Calculated properties

formula & space group & theory & band gap by QSGW with the vertex [eV] & least direct gap by QSGW with the vertex [eV] \\
\hline
ZnIn2SnO6 & R3 & QSGW with the vertex & 4.14 & 4.17 \\